First-principles data

compound & space group & method & result \\
\hline
Hf2PSe2 & R-3m & r²SCAN & superconducting energy gap 0.099 meV; London penetration length 63 nm; coherence length 1000 nm; electronic heat capacity coefficient renormalised by electron-phonon coupling 4.4 mJ/(K² mol of formula units); electronic density of states N(E$_{F}$) for both spin directions 0.25 per eV per atom; free-carrier plasma frequency 3.8 eV \\
Ca$_{2}$PdZn$_{2}$ & Immm, no. 71 & r²SCAN & superconducting energy gap 0.045 meV; London penetration length 49 nm; coherence length 1800 nm; electronic heat capacity coefficient renormalised by electron-phonon coupling 10 mJ/(K² mol of formula units); electronic density of states N(E$_{F}$) for both spin directions 0.61 per eV per atom; free-carrier plasma frequency 4.8 eV \\
LaHf$_{2}$Ir$_{2}$ & I4/mmm, no. 139 & r²SCAN & superconducting energy gap 0.084 meV; London penetration length 65 nm; coherence length 640 nm; electronic heat capacity coefficient renormalised by electron-phonon coupling 14 mJ/(K² mol of formula units); electronic density of states N(E$_{F}$) for both spin directions 0.80 per eV per atom; free-carrier plasma frequency 3.7 eV \\
ScSi$_{3}$ & Cmcm, no. 63 & r²SCAN & superconducting energy gap 0.22 meV; relative spread of the superconducting gap 75 %; London penetration length 44 nm; coherence length 510 nm; electronic heat capacity coefficient renormalised by electron-phonon coupling 4.2 mJ/(K² mol of formula units); electronic density of states N(E$_{F}$) for both spin directions 0.30 per eV per atom \\